Calculated properties

r2SCAN+U shifted to the HSE06 gap run on FeGaSbO6 (space group No. 15) finished: calculated onset above band gap = 0.24 eV, onset of direct absorption at 10 per μm = 1.97 eV, efficiency of an ideal solar cell 0.5 μm thick by direct absorption = 22.2 %
GGA-PBEsol run on Mg2ScWS5O (space group No. 1) finished: energy of formation = -1.34 eV per atom
HSE run on CrF2 (space group No. 14), temperature: 300 finished: share of the heat-carrying phonons' scattering that is by four-phonon collisions at 300 K by the Boltzmann equation in HSE06 = 16.4 %, free path beyond which half of the heat is carried at 300 K by the Boltzmann equation in HSE06 = 8.7 nm
r²SCAN run on Sc4Ni2RhAu (space group No. 166) finished: electrons per atom (filled shells, Au 5d) = 9.5, band centre from the Fermi level (filled shells, Au 5d) = -5.57 eV
r2SCAN+rVV10 with HSE06 band edges run on Fm-3m Pt(111) on I4/mcm KInTe2(110) (remark: this method failed a lab check: a barrier's change between two metals on one substrate) finished: electron barrier = 0.621 eV, hole barrier = 0.989 eV
r²SCAN run on Ca4RhAu (space group No. 15) finished: nearest neighbours (Ca–Rh) = 2.88 Å, nearest neighbours (Ca–Au) = 3.02 Å
DD-r2SCANH with spin-orbit coupling run on IrAsS (space group No. 160) finished: excess of the least direct gap over the band gap by DD-r2SCANH = 1.05 eV
r2SCAN and r2SCAN+rVV10 run on Sr4SnS5 (space group I4) finished: static permittivity = 20.4